First-principles data

Calculations on the lithium iron vanadium oxide LiFeVO4 (Cmcm) with DFT-r2SCAN yield a unit cell volume of 301.5 Å³ and a number of formula units Z of 4. Calculations on Ti2GeO5 (P4/nmm) with r²SCAN+U yield a unit cell volume of 252.6 Å³, a number of atoms in the cell of 16 and a volume per atom of 15.79 Å³. With PET-OMat-S (machine-learned potential), we obtain for intermetallic MnFeNi6 (P4/mmm) a unit cell volume of 178.3 Å³ and a number of formula units Z of 2. Calculations on intermetallic Ti4CoIn3 (P4/mmm) with DFT-r2SCAN yield a unit cell volume (Z = 1) of 141.0 Å³. Calculations on Sr2GeO2Te2 (C2/m) with DFT-HSE06 yield a unit cell volume of 324.4 Å³, a number of atoms in the cell of 14 and a volume per atom of 23.17 Å³. Calculations on Sc4AuSiC2 (P-6m2) with DFT-r2SCAN yield a unit cell volume (8 atoms) of 132.2 Å³. Calculations on Li8PbO6 (octalithium plumbate) (R-3) with DFT-PBE yield a unit cell volume (hexagonal axes, Z = 3) of 428.9 Å³. Calculations on intermetallic LaLi2 (P6/mmm) with DFT-PBE yield a unit cell volume of 80.24 Å³ and a number of atoms in the cell of 3. With DFT-r2SCAN, we obtain for Al5P3As2 (C2) a unit cell volume of 427.9 Å³ and a number of formula units Z of 2. With DFT-PBEsol, we obtain for intermetallic Fe2Co2PtNi (P-3m1) a unit cell volume (6 atoms) of 69.83 Å³. Calculations on GaAlNSb (P3m1) with DFT-r2SCAN yield a unit cell volume (Z = 1) of 76.52 Å³. Calculations on the indium aluminum antimonide In3AlSb4 (R-3m) with DFT-r2SCAN yield a unit cell volume (hexagonal axes) of 649.3 Å³ and a number of atoms in the cell of 24. With PET-MAD-S 1.6 (machine-learned potential), we obtain for layered hexagonal aluminum nitride a unit cell volume of 39.18 Å³ and a number of formula units Z of 2. Calculations on intermetallic AuPd2 (Fm-3m) with DFT-r2SCAN yield a unit cell volume of 228.7 Å³, a number of atoms in the cell of 12 and a volume per atom of 19.06 Å³. Calculations on the sodium silver antimonide Na3Ag3Sb2 (R-3m) with PET-OMat-S+D3(BJ) (machine-learned potential) yield a unit cell volume (hexagonal axes, 24 atoms) of 585.6 Å³. With PET-OMAD-S (machine-learned potential), we obtain for Si3GeSn2 (P3m1) a unit cell volume (6 atoms) of 147.6 Å³.